crystal	symmetry	functional	remark	calculated onset above band gap [eV]	onset of direct absorption at 10 per μm [eV]	direct absorption at 589 nm [per μm]	efficiency of an ideal solar cell 0.5 μm thick by direct absorption [%]
RbBiTe₂ (rubidium bismuth telluride)	#166	r2SCAN shifted to the HSE06 gap + SOC	-	0.17	1.30	27	25.1
RbAu₄TlP₂ (rubidium gold thallium phosphide)	#82	r2SCAN shifted to the HSE06 gap + SOC	-	0.30	1.54	47	24.2
Mg₃BN₃	#123	r2SCAN shifted to the HSE06 gap	-	0.29	4.44	1.2	20.8
Cs₂PtP₂ (cesium platinum phosphide)	#63	r2SCAN+rVV10 shifted to the HSE06 gap	-	0.48	2.22	1.7	19.6
C32H36N2	P-1	r2SCAN+rVV10 shifted to the HSE06 gap	-	0.30	2.43	0.00	8.5
Ag₂GaAlTe₄ (silver gallium aluminum telluride)	#82	r2SCAN+rVV10 shifted to the HSE06 gap	-	0.17	2.45	3.8	25.3
Sr2Pb2DyCu3O8	P4/mmm	r2SCAN shifted to the HSE06 gap	4f levels left out	0.05	2.84	0.00	15.0
Cr₂K₂GeSe₆	#12	r2SCAN+rVV10 shifted to the HSE06 gap	-	0.29	1.82	9.1	23.6
AgLaOTe	#129	r2SCAN shifted to the HSE06 gap	-	0.07	2.97	0.00	12.6